Compound & Space group & Functional & Result \\
\hline
Sr4Mg3Pd2 & C2/m, monoclinic & r2SCAN meta-GGA & field gradient Vzz (Pd) -4.99 ×10²¹ V/m²; field gradient's asymmetry (Pd) 0.87; quadrupole coupling size (Pd) 79.6 MHz; highest NQR line (Pd) 21.5 MHz \\
MnCo5 & Cmmm, orthorhombic & r2SCAN meta-GGA & field gradient Vzz (Mn) -0.91 ×10²¹ V/m²; field gradient's asymmetry (Mn) 0.51; quadrupole coupling size (Mn) 7.23 MHz; highest NQR line (Mn) 2.07 MHz \\
CeYH2I4 & P-6m2 & r²SCAN+rVV10 & field gradient Vzz (Y) 2.69 ×10²¹ V/m²; field gradient's asymmetry (Y) 0.05 \\
PbPdF5 & C2/c, monoclinic & r2SCAN meta-GGA & field gradient Vzz (Pb) -3.34 ×10²¹ V/m²; field gradient's asymmetry (Pb) 0.81 \\
LiInNpBr6 & P-31c & r²SCAN+U & field gradient Vzz (Li) 0.00 ×10²¹ V/m²; field gradient Vzz (In) -1.13 ×10²¹ V/m²; field gradient's asymmetry (In) 0.00; quadrupole coupling size (In) 21.0 MHz; highest NQR line (In) 3.50 MHz; field gradient Vzz (Br) 11.2 ×10²¹ V/m² \\
PdInTaO6 & P4_2nm, tetragonal & r2SCAN meta-GGA & field gradient Vzz (In) 5.56 ×10²¹ V/m²; field gradient's asymmetry (In) 0.18; quadrupole coupling size (In) 104 MHz; highest NQR line (In) 17.3 MHz; field gradient Vzz (Ta) -10.9 ×10²¹ V/m²; field gradient's asymmetry (Ta) 0.99 \\
Y2Ti4Zn3N3 & C2/c, monoclinic & r2SCAN meta-GGA & field gradient Vzz (Y) 5.35 ×10²¹ V/m²; field gradient's asymmetry (Y) 0.20 \\
K3NaTl2Br6 & C2/m & r²SCAN+rVV10 & field gradient Vzz (Na) -0.041 ×10²¹ V/m²; field gradient's asymmetry (Na) 0.16; quadrupole coupling size (Na) 0.102 MHz; highest NQR line (Na) 0.051 MHz; field gradient Vzz (Tl) 1.66 ×10²¹ V/m²; field gradient's asymmetry (Tl) 0.08 \\
K2Pb2TeSe2 & C2/m & r²SCAN+rVV10 & field gradient Vzz (K) 2.01 ×10²¹ V/m²; field gradient's asymmetry (K) 0.55; quadrupole coupling size (K) 2.93 MHz; highest NQR line (K) 1.54 MHz; field gradient Vzz (Pb) 23.8 ×10²¹ V/m²; field gradient's asymmetry (Pb) 0.48 \\
MgPtAl3 & P21/m & r2SCAN meta-GGA & field gradient Vzz (Mg) 2.12 ×10²¹ V/m²; field gradient's asymmetry (Mg) 0.60; quadrupole coupling size (Mg) 10.2 MHz; highest NQR line (Mg) 2.88 MHz \\
Rb6RuF12 & R-3, rhombohedral & r2SCAN meta-GGA & field gradient Vzz (Rb) -6.64 ×10²¹ V/m²; field gradient's asymmetry (Rb) 0.57; quadrupole coupling size (Rb) 21.4 MHz; highest NQR line (Rb) 11.3 MHz; field gradient Vzz (Ru) 0.51 ×10²¹ V/m²; field gradient's asymmetry (Ru) 0.00 \\
CsCoO2 & Cmce & r²SCAN+U & field gradient Vzz (Cs) 7.00 ×10²¹ V/m²; field gradient's asymmetry (Cs) 0.35; quadrupole coupling size (Cs) 0.581 MHz; highest NQR line (Cs) 0.123 MHz; field gradient Vzz (Co) 14.5 ×10²¹ V/m²; field gradient's asymmetry (Co) 0.72 \\
NaAm3TaO6 & R-3c & r2SCAN meta-GGA & field gradient Vzz (Na) -1.22 ×10²¹ V/m²; field gradient's asymmetry (Na) 0.02; quadrupole coupling size (Na) 3.06 MHz; highest NQR line (Na) 1.53 MHz; field gradient Vzz (Ta) 1.22 ×10²¹ V/m²; field gradient's asymmetry (Ta) 0.82 \\
Nd4Re2O11 & P42/n & r2SCAN meta-GGA & field gradient Vzz (Re) 33.0 ×10²¹ V/m²; field gradient's asymmetry (Re) 0.13; quadrupole coupling size (Re) 1547 MHz; highest NQR line (Re) 462 MHz \\
KAg2SnF8 & P2/m, monoclinic & r2SCAN meta-GGA & field gradient Vzz (Sn) 7.38 ×10²¹ V/m²; field gradient's asymmetry (Sn) 0.25 \\
Y2MgSn & P4/mmm & r2SCAN meta-GGA & field gradient Vzz (Sn) -11.3 ×10²¹ V/m²; field gradient's asymmetry (Sn) 0.00 \\
KAs2F7 & P2_1/c, monoclinic & r²SCAN+rVV10 & field gradient Vzz (K) -1.34 ×10²¹ V/m²; field gradient's asymmetry (K) 0.99; quadrupole coupling size (K) 1.96 MHz; highest NQR line (K) 1.13 MHz \\
YNiPt & Imma, orthorhombic & r2SCAN meta-GGA & field gradient Vzz (Y) -1.06 ×10²¹ V/m²; field gradient's asymmetry (Y) 0.70; field gradient Vzz (Ni) -3.25 ×10²¹ V/m²; field gradient's asymmetry (Ni) 0.69; quadrupole coupling size (Ni) 12.7 MHz; highest NQR line (Ni) 6.86 MHz \\
Sr3P2O2S6 & P-3m1, trigonal & r2SCAN meta-GGA & field gradient Vzz (S) 16.2 ×10²¹ V/m²; field gradient's asymmetry (S) 0.03; quadrupole coupling size (S) 27.1 MHz; highest NQR line (S) 13.6 MHz \\
MnCoPt3 & Cmcm, orthorhombic & r2SCAN meta-GGA & field gradient Vzz (Mn) -1.60 ×10²¹ V/m²; field gradient's asymmetry (Mn) 0.20; quadrupole coupling size (Mn) 12.8 MHz; highest NQR line (Mn) 3.80 MHz; field gradient Vzz (Co) -3.91 ×10²¹ V/m²; field gradient's asymmetry (Co) 0.06 \\
La6P3Se2S & C2/m, monoclinic & r²SCAN+rVV10 & field gradient Vzz (Se) -1.02 ×10²¹ V/m²; field gradient's asymmetry (Se) 0.29; field gradient Vzz (S) -0.35 ×10²¹ V/m²; field gradient's asymmetry (S) 0.62; quadrupole coupling size (S) 0.592 MHz; highest NQR line (S) 0.314 MHz \\
Mg2Rh5GaP2 & P4/mbm, tetragonal & r2SCAN meta-GGA & field gradient Vzz (Mg) 0.86 ×10²¹ V/m²; field gradient's asymmetry (Mg) 0.48; quadrupole coupling size (Mg) 4.16 MHz; highest NQR line (Mg) 1.20 MHz; field gradient Vzz (Ga) 0.38 ×10²¹ V/m²; field gradient's asymmetry (Ga) 0.00 \\
RaBiO2Br & Cmcm, orthorhombic & r²SCAN+rVV10 & field gradient Vzz (Ra) -8.67 ×10²¹ V/m²; field gradient's asymmetry (Ra) 1; field gradient Vzz (Bi) -38.2 ×10²¹ V/m²; field gradient's asymmetry (Bi) 0.44; quadrupole coupling size (Bi) 390 MHz; highest NQR line (Bi) 63.9 MHz \\
MgHf2Pt2 & P4/mbm, tetragonal & r2SCAN meta-GGA & field gradient Vzz (Mg) 1.41 ×10²¹ V/m²; field gradient's asymmetry (Mg) 0.00; quadrupole coupling size (Mg) 6.79 MHz; highest NQR line (Mg) 2.04 MHz \\
SrPb2MnBr8 & P2/m & r²SCAN+U+rVV10 & field gradient Vzz (Sr) 3.19 ×10²¹ V/m²; field gradient's asymmetry (Sr) 0.67; quadrupole coupling size (Sr) 23.5 MHz; highest NQR line (Sr) 3.78 MHz; field gradient Vzz (Pb) 3.21 ×10²¹ V/m²; field gradient's asymmetry (Pb) 0.80 \\
Sr6ScGa(BO3)6 & R-3, rhombohedral & r2SCAN meta-GGA & field gradient Vzz (Sr) -5.30 ×10²¹ V/m²; field gradient's asymmetry (Sr) 0.43; quadrupole coupling size (Sr) 39.1 MHz; highest NQR line (Sr) 6.41 MHz; field gradient Vzz (Sc) -1.50 ×10²¹ V/m²; field gradient's asymmetry (Sc) 0.00 \\
RuO3 & P6_322, hexagonal & r2SCAN meta-GGA & field gradient Vzz (Ru) 0.58 ×10²¹ V/m²; field gradient's asymmetry (Ru) 0.00; quadrupole coupling size (Ru) 6.43 MHz; highest NQR line (Ru) 1.93 MHz; field gradient Vzz (O) 4.30 ×10²¹ V/m²; field gradient's asymmetry (O) 0.06 \\
AgIrO4 & P-1 & r2SCAN meta-GGA & field gradient Vzz (Ag) 4.28 ×10²¹ V/m² \\
La2ZnVO6 & P21/c & r²SCAN+U & field gradient Vzz (La) -9.55 ×10²¹ V/m²; field gradient's asymmetry (La) 0.88; quadrupole coupling size (La) 47.6 MHz; highest NQR line (La) 9.35 MHz; field gradient Vzz (Zn) 1.45 ×10²¹ V/m²; field gradient's asymmetry (Zn) 0.27 \\
C14H8N2O8 & Aea2, orthorhombic & r²SCAN+rVV10 & field gradient Vzz (N) -9.92 ×10²¹ V/m²; field gradient's asymmetry (N) 0.28; quadrupole coupling size (N) 4.90 MHz; highest NQR line (N) 4.02 MHz \\
MgCd2PuO6 & R3, rhombohedral & r²SCAN+U & field gradient Vzz (Mg) 0.131 ×10²¹ V/m²; field gradient's asymmetry (Mg) 0.00; quadrupole coupling size (Mg) 0.631 MHz; highest NQR line (Mg) 0.189 MHz \\
MoCr2Si6 & C222 & r2SCAN meta-GGA & field gradient Vzz (Mo) -4.76 ×10²¹ V/m²; field gradient's asymmetry (Mo) 0.78; quadrupole coupling size (Mo) 2.53 MHz; highest NQR line (Mo) 0.695 MHz; field gradient Vzz (Cr) -1.03 ×10²¹ V/m²; field gradient's asymmetry (Cr) 0.94 \\